DFT results

formula  symmetry  method  result
BiCoRh  I-4m2, No. 119  vdW-DF-cx  largest atomic magnetic moment 1.58 μ_B; μ<sub>0M</sub> 0.00 T; magnitude of the spin polarisation of the Fermi-level density of states 0.00 %; energy by which FM order is favored over the best competing order -27 meV per magnetic atom
Mn3ZrN3  P63/mmc  r2SCAN  largest atomic magnetic moment 3.52 μ_B; μ<sub>0M</sub> 0.61 T; magnitude of the spin polarisation of the Fermi-level density of states 54 %